Computed values

1. ZrNi4Au in F-43m: r²SCAN net magnetization 0.10 Bohr magnetons per atom
2. MgZrAs2Se6 in Pmc21: r²SCAN+rVV10 net magnetization 0.00 Bohr magnetons per atom
3. V2MnBr6 in C2/m, two-dimensional crystal, 2 monolayers: rVV10 (remark: not the ground state) net magnetization 1.22 Bohr magnetons per atom
4. CaPtNpO6 in P-31c: r²SCAN net magnetization 0.11 Bohr magnetons per atom
5. MoNiB2, (001) thin film, approximately 13 Å thick, indexed in the ordered unit cell, with Co on the outermost Ni sites: r²SCAN net magnetization 0.11 Bohr magnetons per atom
6. Ba4Ru3O10 in Cmce: r²SCAN net magnetization 0.00 Bohr magnetons per atom
7. HfTaB2 in Amm2: r²SCAN net magnetization 0.00 Bohr magnetons per atom
8. Li3FeIn2O6 in C2/m: r²SCAN+U net magnetization 0.00 Bohr magnetons per atom
9. C16H12Cl2CuN2O6 in P-1: r²SCAN+rVV10 net magnetization 0.00 Bohr magnetons per atom
10. CaFeP2O7 in P-1: r²SCAN+U net magnetization 0.00 Bohr magnetons per atom
11. YAuF6 in C2/m: r²SCAN net magnetization 0.00 Bohr magnetons per atom
12. W2MoN5 in C2/m: r²SCAN net magnetization 0.00 Bohr magnetons per atom
13. Na6PdCl8 in Fm-3m: r²SCAN net magnetization 0.00 Bohr magnetons per atom
14. K2CeNpN4 in P2/m: r²SCAN net magnetization 0.00 Bohr magnetons per atom
15. Li4CePu3S8 in R-3m: r²SCAN net magnetization 0.00 Bohr magnetons per atom
16. FeCo2Al8 in Immm: r²SCAN net magnetization 0.00 Bohr magnetons per atom